DFT results

- In2Au4Y3 [Amm2, orthorhombic]: r2SCAN resistivity times mean free path along worst axis 44.2 ×10⁻¹⁶ Ω m²
- KTlCl4 [I41/a], +4.5% biaxial strain in the (100) plane: r2SCAN energy relative to the unstrained cell 6.005 meV/atom, mean in-plane stress, positive in tension 0.732 GPa
- VGaMgO4 [Imma, orthorhombic], (001) surface plane, terminated by 2 O, with 2 Mg beneath and, on the other side, Ga-terminated, with V2O4 beneath: r2SCAN+U mean surface energy 1.58 J/m², empty surface states below conduction bottom 0.33 eV, mean tensile surface stress averaged over directions 0.6 N/m
- La2Ir2Si2B [C2/m]: r2SCAN states at the Fermi level 0.35 per eV per atom
- Zn3Co5 [Cmmm, orthorhombic]: r2SCAN absorption of a small sphere in water (400 to 700 nm) 18 μm²/μm³, absorption of a small sphere in water (700 to 1350 nm) 4.2 μm²/μm³
- Al5AgS8 [F-43m, cubic]: r2SCAN (remark: signs depend on the cell's orientation) second-harmonic coefficient (d14) 3.91 pm/V
- K2AgCuCl6 [C2/m]: r2SCAN+rVV10 nearest neighbours (Cu–Cl) 2.30 Å, nearest neighbours (Ag–Cl) 2.45 Å, nearest neighbours (K–Cl) 3.26 Å
- Ga2InSb3 [Cmc21, orthorhombic], (110) surface plane, 8.6 Å slab: HSE06 surface electron affinity 3.6 eV
- RhPtAuIn [Pmmm]: r2SCAN volume 16 Å³ per atom
- ZrCuTlS3 [Cmcm, orthorhombic]: r2SCAN + SOC (remark: The undoped crystal's own electrons and holes change the coefficient by 10 μV/K or more up to 10¹⁹ per cm³ at 900 K, and the second set's often at heavier doping and lower temperature too. Those values hang on the gap, and on giving electrons and holes the same relaxation time. r2SCAN usually makes a gap too narrow) undoped Seebeck coefficient with scattering by density of states (600 K) 230 μV/K, undoped Seebeck coefficient with scattering by density of states (900 K) 169 μV/K
- trigonal SiO2(10-10) with a c-BN(110) overlayer: r2SCAN+rVV10 with HSE06 band edges valence offset (film less substrate) 1.87 eV, conduction offset (film less substrate) -0.20 eV
- amorphous Sn0.9La0.1O1.95 on SiGe: r2SCAN with hybrid band edges (remark: a learned potential made the glass; this method failed its lab check) electron barrier -0.892 eV, hole barrier 3.372 eV
- Al5Ir5Ba [P4/nmm, tetragonal]: r2SCAN+rVV10 density 11.30 g/cm³, cohesive energy 6.26 eV/atom, states at Fermi level 0.189 per eV per atom
- C11H8Cl4N3ORe [P-1, triclinic]: r2SCAN+rVV10 field gradient Vzz (Re) -17.6 ×10²¹ V/m², field gradient's asymmetry (Re) 0.57, quadrupole coupling size (Re) 825 MHz, highest NQR line (Re) 234 MHz, field gradient Vzz (O) -7.49 ×10²¹ V/m², field gradient's asymmetry (O) 0.19
- GdFrTe2 [R-3m, rhombohedral]: HSE06 calculated least direct gap 2.02 eV, calculated band gap with spin-orbit coupling 1.65 eV
- CoP4O12 [C2/c]: r2SCAN+U energy above hull 80 meV/atom, density 3.00 g/cm³
- TaCa2KO5 [Immm, orthorhombic]: r2SCAN lowest optical phonon at the zone centre (negative if imaginary) 101.2 cm⁻¹, mean electronic relative permittivity 3.684, long-wavelength refractive index (mean over directions) 1.919
- AgBiF4 [P4/mmm]: rMS-RPBEl mean electron effective mass 0.51 electron masses
- IrFe [I41/amd, tetragonal]: r2SCAN colour CIELAB (L*) 86, colour CIELAB (a*) -2, colour CIELAB (b*) 1, colour CIELAB (C*) 2
- amorphous Si95La5 oxide: r2SCAN (remark: a learned potential made the glass) static dielectric constant 4.27
- RbKTlCl3 [P21/m]: r2SCAN+rVV10 mean electron effective mass 1.40 electron masses
- BaSO4 [Cmcm]: r2SCAN hole mass (along a) 5.4 m_e, hole mass (along b) 7.4 m_e, hole mass (along c) 11 m_e
- KMo2O2(PO4)(P2O7) [C2/c]: r2SCAN+U shear modulus 23.2 GPa, Young's modulus 57.6 GPa, Poisson ratio 0.24, density 3.25 g/cm³, hydrostatic bulk modulus 31.8 GPa, universal anisotropy index 2.0
- Al3MnNi2Y3 [P-62m, hexagonal]: PBEsol+DMFT largest lasting moment of a d shell in the paramagnet 2.708 μB, largest instantaneous moment of a d shell 3.039 μB
- ZnFe2Ti3 [P4/mmm, tetragonal]: r2SCAN magnetisation 0.041 T, spin polarisation at Fermi level 12 %
- IrRb2H7 [C2/c, monoclinic]: r2SCAN hole mass (at 14° from c) 34 m_e, hole mass (along b) 50 m_e
- Nb2Fe [I4/mmm], (100) surface, 7.8 Å film: r2SCAN surface energy 2.5 J/m²
- salesite (CuIO4H): r2SCAN+rVV10 bulk over shear modulus 1.63, longitudinal sound speed 3.56 km/s, transverse sound speed 2.07 km/s, mean sound speed 2.30 km/s, Debye temperature 300 K, minimum lattice thermal conductivity 0.83 W/(m K)
- CrVTi [Cmcm, orthorhombic]: r2SCAN net magnetic moment 0.0 μB per atom
- Mo5Ta6Ti [Cmmm, orthorhombic]: r2SCAN calculated band gap 0.0 eV
- Si2(CN2)N2 [Aea2], interstitial N: DD-RSH-CAM transition level above valence band (+1/0) 2.71 eV, transition level below conduction band (+1/0) 4.75 eV, transition level above valence band (0/-1) 3.36 eV, transition level below conduction band (0/-1) 4.11 eV, transition level above valence band (-1/-2) 4.46 eV, transition level below conduction band (-1/-2) 3.01 eV
- PbRu2Ce6 [C2/m, monoclinic]: r2SCAN plasma frequency 1.36 eV, rms Fermi velocity 1.02 ×10⁵ m/s, lowest plasma frequency 1.08 eV, highest plasma frequency 1.52 eV